DFT results

r²SCAN predicts that a rhombohedral Sr₆Rh₅O₁₅(10-11) slab (R32, #155) (top layer 2 O, then Sr and, on the other side, top layer O, then SrRh) has a surface energy averaged over both terminations of 1.23 J m-2 and an azimuthally averaged mean surface stress (tensile > 0) of 1.0 N/m.
r²SCAN predicts that HfZrMo4O16 (C2) has an alloy formation enthalpy from the C2/c parent compounds HfMo₂O₈ and ZrMo₂O₈ of 0.251 meV/atom.
r2SCAN+U predicts that monoclinic Ca₂TiVO₆ (P2₁/c, #14) has a shear modulus of 107 GPa, a tensile modulus of 271 GPa, a lateral contraction ratio ν of 0.26, a volumetric mass density of 4.16 g/cc, a modulus of hydrostatic compression of 190 GPa and a universal anisotropy factor A_U of 0.07.
r²SCAN predicts that orthorhombic BeSnAsP (I2₁2₁2₁, #24) has a Fröhlich polaron constant α of conduction electrons of 0.183, a polaronic binding energy of a conduction electron of 6.5 meV, an electron effective mass including polaronic renormalisation of 0.34 m0, a Fröhlich electron-phonon coupling parameter for holes of 0.147, a polaron binding energy for holes of 5.3 meV and a polaron mass for holes of 0.24 m0.
GFN1-xTB (tight binding) predicts that rhombohedral Ga₃BP₄ (R3m, #160) (5 GPa) has a mean atomic volume of 18.9 Å³ per atom.
HISS predicts that hexagonal titanium nitride (TiN) (P-62m, #189) has a N(E) within ~0.2 eV of E_F of 0.301 states/eV per atom.
r2SCAN+rVV10 and r2SCAN predicts that AgInTeSe (Cc) (remark: signs depend on the cell's orientation) has a piezoelectric tensor component e11 of -0.01 C m⁻², a piezoelectric tensor component e12 of 0.06 C m⁻², a piezoelectric tensor component e13 of 0.04 C m⁻², a piezoelectric tensor component e15 of -0.19 C m⁻², a piezoelectric tensor component e24 of 0.19 C m⁻² and a piezoelectric tensor component e26 of 0.02 C m⁻².
HSE06 gives Ga_Si substitutional impurity at the NiSi₂(001)∥Si(001) interface (incorporated dose: 1.69x10^14 at/cm2) (remark: an idealized interface; the same calculation in r2SCAN failed its lab check) a change in n-type Schottky barrier height (doped − undoped) of 0.05 eV.
HSE06 gives a rhombohedral Ba₄Au₃(0001) slab (R-3m, #166) (9.1-Å-thick slab) a work function Φ of 2.20 eV.
r²SCAN gives a substitutional aluminum impurity at the gallium site (Al_Ga) (next to 4 Co and 4 Fe) in tetragonal FeCo₃Ga₄ (P4/mmm, #123) (with 12.5% aluminum) (remark: doubtful: the cells may be in different spin or electronic states, so their differences needn't come from the stated change) a N(E) within ~0.4 eV of E_F of 0.455 states/eV per atom, a spin polarisation in the vicinity of the Fermi level of -23.82 %, a net spin magnetization integrated over the cell of 2.728 μB and a largest local spin magnetic moment μ_spin of 2.236 μB.
r²SCAN gives rhombohedral Mn₄RhS₈ (R3m, #160) a formation energy of -0.81 eV/atom.
r2SCAN+U predicts that monoclinic Cu₃Co(OH)₆Cl₂ (C2/m, #12) has a Cu 3d PDOS per atom integrated over occupied states of 9.2, a mean energy of the filled copper 3d states measured from the valence band edge of -3.47 eV, a Co 3d PDOS per atom integrated over occupied states of 7.2, a mean energy of the filled cobalt 3d states measured from the valence band edge of -2.12 eV, an O 2p PDOS per atom integrated over occupied states of 5.1 and a mean energy of the filled oxygen 2p states measured from the valence band edge of -3.95 eV.